First-principles data

ZrTiS4 [P-4m2] | PET-MAD-S 1.6 (machine-learned potential) | unit cell volume (6 atoms) 120.1 Å³ | volume per atom 20.01 Å³
MgB2SiO6 [R-3, rhombohedral] | PBEsol | unit cell volume (hexagonal axes, Z = 3) 246.5 Å³
Mo2CrTiN4 [P-3m1, trigonal] | TM | cell volume (8 atoms) 75.75 Å³
MgZnSiO4 [Imma, orthorhombic] | r2SCAN | unit cell volume 274.5 Å³ | number of atoms in the cell 28